Within r2SCAN+SOC, holes in YF3 (Cmcm) is found to have a S at carrier concentration 1e+18 cm⁻³ and T = 300 K of 769 uV/K, a S at carrier concentration 1e+19 cm⁻³ and T = 300 K of 571 uV/K, a S at carrier concentration 1e+20 cm⁻³ and T = 300 K of 376 uV/K and a S at carrier concentration 1e+21 cm⁻³ and T = 300 K of 200 uV/K.
Within r2SCAN+SOC, holes in Au2SnF8 (P-1) (remark: The undoped crystal's own electrons and holes change the coefficient by 10 μV/K or more up to 10¹⁸ per cm³ at 900 K, and the second set's often at heavier doping and lower temperature too. Those values hang on the gap, and on giving electrons and holes the same relaxation time. r2SCAN usually makes a gap too narrow. HSE06 gives these bands a gap of 3.03 eV; The holes are so heavy that they may hop rather than move in bands, which the calculation assumes) is found to have a S at carrier concentration 1e+18 cm⁻³ and T = 300 K of 831 uV/K, a S at carrier concentration 1e+19 cm⁻³ and T = 300 K of 632 uV/K, a S at carrier concentration 1e+20 cm⁻³ and T = 300 K of 434 uV/K and a S at carrier concentration 1e+21 cm⁻³ and T = 300 K of 234 uV/K.
Within HSE06+SOC, p-type carriers in monoclinic Bi4SeS5 (C2/m) is found to have a S at carrier concentration 1e+18 cm⁻³ and T = 300 K of 580 uV/K, a S at carrier concentration 1e+19 cm⁻³ and T = 300 K of 384 uV/K, a S at carrier concentration 1e+20 cm⁻³ and T = 300 K of 208 uV/K and a S at carrier concentration 1e+21 cm⁻³ and T = 300 K of 95 uV/K.
Within HSE06+SOC, electron carriers in rhombohedral RbBe2(BO3)F2 (R-3c) is found to have a S at carrier concentration 1e+18 cm⁻³ and T = 300 K of -416 uV/K, a S at carrier concentration 1e+19 cm⁻³ and T = 300 K of -224 uV/K and a S at carrier concentration 1e+20 cm⁻³ and T = 300 K of -73 uV/K.
Within r2SCAN+SOC, electron carriers in triclinic BaPd(IO3)4 (P1) is found to have a S at carrier concentration 1e+18 cm⁻³ and T = 300 K of -705 uV/K, a S at carrier concentration 1e+19 cm⁻³ and T = 300 K of -507 uV/K, a S at carrier concentration 1e+20 cm⁻³ and T = 300 K of -311 uV/K and a S at carrier concentration 1e+21 cm⁻³ and T = 300 K of -126 uV/K.
Within r2SCAN+SOC, holes in alpha-CsHF2 (I4/mcm) is found to have a S at carrier concentration 1e+18 cm⁻³ and T = 300 K of 701 uV/K, a S at carrier concentration 1e+19 cm⁻³ and T = 300 K of 504 uV/K, a S at carrier concentration 1e+20 cm⁻³ and T = 300 K of 314 uV/K and a S at carrier concentration 1e+21 cm⁻³ and T = 300 K of 164 uV/K.
Electron carriers in rhombohedral yttrium tungsten nitride (YWN3) (R3c) was studied in HSE06+SOC, where its S at carrier concentration 1e+18 cm⁻³ and T = 300 K equals -602 uV/K, its S at carrier concentration 1e+19 cm⁻³ and T = 300 K equals -405 uV/K, its S at carrier concentration 1e+20 cm⁻³ and T = 300 K equals -214 uV/K and its S at carrier concentration 1e+21 cm⁻³ and T = 300 K equals -51 uV/K.
Electron carriers in monoclinic La3Si3Cl2 (C2/m) was studied in HSE06+SOC, where its S at carrier concentration 1e+18 cm⁻³ and T = 300 K equals -3 uV/K, its S at carrier concentration 1e+19 cm⁻³ and T = 300 K equals -3 uV/K, its S at carrier concentration 1e+20 cm⁻³ and T = 300 K equals -3 uV/K and its S at carrier concentration 1e+21 cm⁻³ and T = 300 K equals -3 uV/K.
P-type carriers in orthorhombic rubidium cadmium zirconium fluoride (RbCdZrF7) (Cmcm) was studied in HSE06+SOC (remark: The holes are so heavy that they may hop rather than move in bands, which the calculation assumes), where its S at carrier concentration 1e+18 cm⁻³ and T = 300 K equals 806 uV/K, its S at carrier concentration 1e+19 cm⁻³ and T = 300 K equals 608 uV/K, its S at carrier concentration 1e+20 cm⁻³ and T = 300 K equals 409 uV/K and its S at carrier concentration 1e+21 cm⁻³ and T = 300 K equals 207 uV/K.
Electron carriers in rhombohedral Ba2ZnTeO6 (R-3m) was studied in r2SCAN+SOC, where its S at carrier concentration 1e+18 cm⁻³ and T = 300 K equals -377 uV/K, its S at carrier concentration 1e+19 cm⁻³ and T = 300 K equals -189 uV/K and its S at carrier concentration 1e+20 cm⁻³ and T = 300 K equals -60 uV/K.
Within r2SCAN+SOC, electron carriers in tetragonal yttrium indium tungsten oxide (YInWO6) (P42nm) is found to have a S at carrier concentration 1e+18 cm⁻³ and T = 300 K of -666 uV/K, a S at carrier concentration 1e+19 cm⁻³ and T = 300 K of -468 uV/K, a S at carrier concentration 1e+20 cm⁻³ and T = 300 K of -272 uV/K and a S at carrier concentration 1e+21 cm⁻³ and T = 300 K of -94 uV/K.
Electron carriers in orthorhombic perovskite YScO3 was studied in r2SCAN+SOC, where its S at carrier concentration 1e+18 cm⁻³ and T = 300 K equals -694 uV/K, its S at carrier concentration 1e+19 cm⁻³ and T = 300 K equals -497 uV/K, its S at carrier concentration 1e+20 cm⁻³ and T = 300 K equals -305 uV/K and its S at carrier concentration 1e+21 cm⁻³ and T = 300 K equals -156 uV/K.
Holes in Sr2ZnGe2OS6 (P-421m) was studied in r2SCAN+SOC, where its S at carrier concentration 1e+18 cm⁻³ and T = 300 K equals 695 uV/K, its S at carrier concentration 1e+19 cm⁻³ and T = 300 K equals 497 uV/K, its S at carrier concentration 1e+20 cm⁻³ and T = 300 K equals 300 uV/K and its S at carrier concentration 1e+21 cm⁻³ and T = 300 K equals 119 uV/K.
Within r2SCAN+SOC, p-type carriers in monoclinic barium aluminum arsenide (BaAl2As2) (P21/c) (remark: The undoped crystal's own electrons and holes change the coefficient by 10 μV/K or more up to 10¹⁸ per cm³ at 900 K, and the second set's often at heavier doping and lower temperature too. Those values hang on the gap, and on giving electrons and holes the same relaxation time. r2SCAN usually makes a gap too narrow. HSE06 gives these bands a gap of 1.51 eV) is found to have a S at carrier concentration 1e+18 cm⁻³ and T = 300 K of 554 uV/K, a S at carrier concentration 1e+19 cm⁻³ and T = 300 K of 357 uV/K, a S at carrier concentration 1e+20 cm⁻³ and T = 300 K of 172 uV/K and a S at carrier concentration 1e+21 cm⁻³ and T = 300 K of 40 uV/K.
Electrons in HfP2S6 (Fdd2) was studied in HSE06+SOC, where its S at carrier concentration 1e+18 cm⁻³ and T = 300 K equals -624 uV/K, its S at carrier concentration 1e+19 cm⁻³ and T = 300 K equals -426 uV/K, its S at carrier concentration 1e+20 cm⁻³ and T = 300 K equals -235 uV/K and its S at carrier concentration 1e+21 cm⁻³ and T = 300 K equals -78 uV/K.
Within r2SCAN+SOC, electrons in Ca3W2N6 (I4/mmm) (remark: The undoped crystal's own electrons and holes change the coefficient by 10 μV/K or more up to 10²⁰ per cm³ at 300 K, up to 10²¹ at 600 K and up to 10²¹ at 900 K, and the second set's often at heavier doping and lower temperature too. Those values, of which some even have their sign reversed, hang on the overlap, and on giving electrons and holes the same relaxation time. r2SCAN can close a real gap. HSE06 gives these bands no gap) is found to have a S at carrier concentration 1e+18 cm⁻³ and T = 300 K of 3 uV/K, a S at carrier concentration 1e+19 cm⁻³ and T = 300 K of 3 uV/K and a S at carrier concentration 1e+21 cm⁻³ and T = 300 K of -1 uV/K.